With r2SCAN+rVV10, we obtain for triclinic C₁₂H₁₄N₄O₆Zn (P-1, No. 2) a ΔE_hull of 177 meV atom⁻¹, an E_coh per atom of 4.85 eV/atom and a density ρ of 1.83 g/cm^3.
Calculations on monoclinic TaS₃(10-1) with a tetragonal Sn(101) overlayer with r2SCAN+rVV10 yield a work of separation of 0.456 J m⁻², a shortest interatomic distance across the interface of 2.77 angstrom and a Φ(Sn) − Φ(TaS₃) of -0.848 eV.
With r2SCAN+rVV10, we obtain for R-3m Sr3P2O8(01-12) on Pnma CaTiO3(100) a work of separation of 1.30 J m⁻², a shortest interatomic distance across the interface of 2.32 angstrom and an interface dipole of -0.344 eV.
With r2SCAN meta-GGA, we obtain for monoclinic AcMnOTe₂ (C2/m, No. 12) a N(EF) with SOC of 0.22 per eV per atom.
With r2SCAN+U, we obtain for orthorhombic YFO (Pnma, No. 62) (300 K) a phononic part of the thermal conductivity of 5.7 W m-1 K-1, an isotopically pure κph of 5.7 W m-1 K-1, a lattice thermal conductivity κL for 100 nm grains of 3.9 W m-1 K-1, a lattice contribution to the thermal diffusivity of 2.0 mm²/s, a ρc_v of 2.91 MJ/(m³ K) and an anharmonic phonon line width in % of frequency (heat-capacity-weighted average) of 2.4.
With r2SCAN meta-GGA, we obtain for tetragonal CaLa₂Pt₂ (P4/mbm, No. 127) a lightness (L*) of 72, a colour parameter a* of 9, a b* (CIELAB color) of 6 and a CIELAB chroma of 10.
Calculations on tetragonal Sc₂ZrNbO (P4/mmm, No. 123) with r2SCAN meta-GGA yield an average partial charge on scandium by Bader partitioning of 1.32 e, an average partial charge on zirconium by Bader partitioning of 0.72 e, an average partial charge on niobium by Bader partitioning of -1.82 e and an average partial charge on oxygen by Bader partitioning of -1.54 e.
With r2SCAN meta-GGA, we obtain for tetragonal NbAgIn₂ (P4/mmm, No. 123) a mean Bader atomic volume of niobium of 17.7 Å3, a mean Bader atomic volume of silver of 19.7 Å3 and a mean Bader atomic volume of indium of 20.0 Å3.
Calculations on monoclinic Pd₆BAs₂ (P2₁/c, No. 14) with r2SCAN meta-GGA yield a minimum Pd–B interatomic distance of 2.08 angstrom and a minimum Pd–As interatomic distance of 2.53 angstrom.
With r2SCAN meta-GGA, we obtain for monoclinic SrPt(SO₄)₂ (C2/m, No. 12) a per-atom electron population of the occupied Pt(5d) states of 8.4, a VBM-referenced center of mass of the occupied Pt 5d partial DOS of -1.33 eV, a per-atom electron population of the occupied S(3p) states of 1.2, a VBM-referenced center of mass of the occupied S 3p partial DOS of -7.83 eV, a per-atom electron population of the occupied O(2p) states of 4.9 and a VBM-referenced center of mass of the occupied O 2p partial DOS of -4.71 eV.
Calculations on CuInAg (P21/m) with r2SCAN+SOC yield a volume per atom of 16.9 A^3/atom.
With r2SCAN with spin–orbit coupling, we obtain for conduction electrons in tetragonal AgZn₂AlS₄ (I-42m, No. 121) a thermoelectric power at room temperature and a carrier density of 1e+18 cm⁻³ of -301 uV/K, a thermoelectric power at room temperature and a carrier density of 1e+19 cm⁻³ of -126 uV/K and a thermoelectric power at room temperature and a carrier density of 1e+20 cm⁻³ of -34 uV/K.